{"compound": "Ca5La", "space_group": "P4/mmm, #123", "method": "DFT (r2SCAN)", "electrons outside the atoms per formula unit": 0.02}
{"compound": "Sc12In3Ga", "space_group": "P4/mmm, #123", "method": "DFT (r2SCAN)", "electrons outside the atoms per formula unit": 0.63}